{"formula": "K2LiScBr6", "sg": "Fm-3m", "xc": "HSE06 hybrid DFT", "calculated smallest direct gap [eV]": 4.33, "bandgap calculated with spin–orbit coupling (SOC) [eV]": 4.22, "calculated lowest direct bandgap including spin-orbit interaction [eV]": 4.22}
{"formula": "CdCl2-type nickel iodide", "sg": "R3̄m", "xc": "r2SCAN+U+rVV10", "rms vibrational amplitude of nickel along a single axis at T = 0 K [Å]": 0.049, "rms vibrational amplitude of iodine along a single axis at T = 0 K [Å]": 0.042}
{"formula": "monoclinic AlCdCuTe₃", "sg": "Cc", "xc": "r2SCAN with independent particles and HSE06's gap", "polarization anisotropy of the absorption onset [eV]": 0.18, "high-frequency dielectric constant ε∞ in the independent-particle approximation": 7.76, "maximum theoretical power conversion efficiency (PCE) of a solar absorber layer 500 nm thick [%]": 23.9, "linear absorption coefficient at a wavelength of 589 nm [per μm]": 2.87}
{"formula": "Ti5Ru6Bi2", "sg": "I4/mmm", "xc": "r2SCAN meta-GGA", "net magnetization [μ_B/atom]": 0.00}
{"formula": "orthorhombic In₄Mg₃Y₂", "sg": "Cmce", "xc": "r2SCAN meta-GGA", "E_form [eV per atom]": -0.36}
{"formula": "Be2C", "sg": "Fm-3m", "xc": "r2SCAN meta-GGA", "average frequency weighted by the Be partial VDOS [cm^-1]": 607, "average frequency weighted by the C partial VDOS [cm^-1]": 661}
{"formula": "Y2Si2O7", "sg": "P21/m", "case": "La substituting for Y, 1 in 8", "xc": "r2SCAN meta-GGA", "remark": "doubtful: the cell isn't fully relaxed", "calculated largest spacing between adjacent energy levels near the Fermi level [eV]": 5.913, "calculated energy gap between occupied and unoccupied states [eV]": 5.913}
{"formula": "monoclinic Y₅Ge", "sg": "C2/m", "xc": "r2SCAN meta-GGA", "min. optical phonon freq. at Γ (imag. as negative) [cm^-1]": 29.54}
{"formula": "cubic RhRbCs₂Cl₆", "sg": "Fm3̄m", "case": "+1.5% [110]/[001] shear strain", "xc": "DFT (PBEsol)", "energy difference ΔE with respect to the unstrained lattice [meV per atom]": 0.066, "shear component of the stress tensor [GPa]": 0.047}
{"formula": "hexagonal Ga₆Pt₄Sr", "sg": "P6̄m2", "xc": "r2SCAN meta-GGA", "perceptual lightness L*": 85, "a*": 0.00, "b* value": 11, "colour coordinate C* (CIELAB)": 11}
{"formula": "Sc2Ir3Zn", "sg": "P-3m1", "xc": "r2SCAN meta-GGA", "average Bader charge of Sc [e]": 1.62, "average Bader charge of Ir [e]": -1.24, "average Bader charge of Zn [e]": 0.48}
{"formula": "KLiSe", "sg": "P-6m2", "xc": "WC", "E_form [eV per atom]": -1.23}
{"formula": "monoclinic La₄SeBr₅", "sg": "C2/m", "xc": "r2SCAN+rVV10", "worst-axis resistivity scaling figure of merit ρ0 × λ [×10⁻¹⁶ Ω m²]": 510}
{"formula": "Ti3PtAl2N", "sg": "Fd-3m", "xc": "r2SCAN meta-GGA", "ε2^inter(0.5 eV)": 58, "ε2^inter(0.75 eV)": 54, "ε2^inter(1 eV)": 43, "ε2^inter(1.25 eV)": 27, "ε2^inter(1.5 eV)": 28, "ε2^inter(2 eV)": 17}
{"formula": "bytízite (Cu₃SbSe₃)", "case": "Sb-site Sn", "xc": "HSE06 hybrid DFT", "acceptor ionization energy (0/−) [eV]": 0.03, "(0/−) level's depth below the conduction band minimum [eV]": 1.29}
{"formula": "tetragonal BiZnPd₆", "sg": "P4/mmm", "xc": "r2SCAN meta-GGA", "small-sphere absorption in water over the 400–700 nm range [μm²/μm³]": 12, "small-sphere absorption in water over the 700–1350 nm range [μm²/μm³]": 3.0}
{"formula": "rhombohedral BiCa₂ScO₆", "sg": "R3", "xc": "mBEEF", "calculated band gap [eV]": 2.63}
{"formula": "cooperite (platinum(II) sulfide)", "xc": "r2SCAN+D4", "E_form [eV per atom]": -0.55, "lab value": "formation enthalpy = -20.18 kcal/mol (298 K)"}
{"formula": "cubic LiSr₂CN₂Br₃", "sg": "Fd3̄m", "xc": "r2SCAN meta-GGA", "formation energy relative to the convex hull [meV per atom]": 0.0, "cohesion energy [eV per atom]": 4.60, "volumetric mass density [g/cm^3]": 3.92}
{"formula": "trigonal TiLa₆Ge₂S₁₄", "sg": "P3", "xc": "r2SCAN meta-GGA", "band-gap shift per unit pressure [meV/GPa]": -8.0, "calculated volumetric deformation potential of the energy gap [eV]": 0.51, "calculated direct band gap deformation potential ∂Eg,dir/∂ln V [eV]": 0.49, "logarithmic volume derivative of the magnetic moment": 0.07, "B [GPa]": 63.6}
{"formula": "tetragonal Ti₄N₂O₅", "sg": "I4cm", "xc": "r2SCAN meta-GGA", "mh* (harmonic average over directions) [m_e]": 0.780}
{"formula": "monoclinic CdCu₂GeTeSe₃", "sg": "Cm", "case": "antisite Se on the Te sublattice, at the chemical potential limit most favorable to the defect", "xc": "r2SCAN+rVV10 with HSE06 band edges", "formation energy in the 0 charge state with the Fermi level at the valence band maximum [eV]": -0.08}
{"formula": "orthorhombic BiZnSr₂As", "sg": "Cmc2₁", "case": "300 K", "xc": "r2SCAN+rVV10", "median phonon group velocity (heat-carrying modes, minimum-κ direction) [km s⁻¹]": 1.5, "median lifetime of heat-carrying phonons along the direction of lowest thermal conductivity [ps]": 19}
{"formula": "orthorhombic AuAgTe₂", "sg": "Immm", "xc": "r2SCAN+rVV10", "Te 5p orbital occupancy per atom": 4.3, "normalized first moment of the occupied Te 5p projected density of states about EF [eV]": -3.27}